Simulation summary

At the r²SCAN+rVV10 level, triclinic Rb2CeCuCl8 (P-1, No. 2) shows a net magnetization of 0.00 μB/atom.
At the DFT-r2SCAN level, hexagonal Zr6MnAl2 (P-62m, No. 189) shows a net magnetization of 0.00 μB/atom.
At the HISS level, L12 Fe3Ga (-0.75% [111] uniaxial strain) (remark: doubtful: the cells may be in different spin or electronic states, so their differences needn't come from the stated change) shows a net magnetization of 1.98 μB/atom.
According to DFT-r2SCAN, tetragonal Fe2Pt3 (I4/mmm, No. 139) has a net magnetization of 1.50 μB/atom.